We ran r2SCAN+U on NaCd2CrF8 (Cmmm) and found that its unit cell volume is 333.1 Å³ and its number of atoms in the cell is 24. When Ge(NH3)Br2 (P21/m) is calculated with r2SCAN+D4, the unit cell volume (14 atoms) is 258.2 Å³.